Simulation summary

Compound & Space group & Functional & Magnetic moment per formula unit [μB] \\
\hline
Ba-Ir-Sn compound BaIr₂Sn₂ & P4/nmm, tetragonal & r²SCAN & 0.00 \\